orthorhombic vanadium monohydride (space group No. 66), at the lattice parameters of TaH; r²SCAN-L; near-Fermi-level density of states (DOS, window half-width ≈ 0.2 eV) 0.463 states/eV per atom; average Fermi velocity 3.176 10⁵ m/s